{"compound": "SnCd8Mg7Si16P32", "space_group": "P-4, #81", "method": "r²SCANh", "unit cell volume [Å³]": 1352, "number of atoms in the cell": 64}
{"compound": "wurtzite InN", "space_group": "P6_3mc, #186", "method": "MACE-MPA-0 (machine-learned potential)", "volume of the conventional unit cell (4 atoms) [Å³]": 64.68}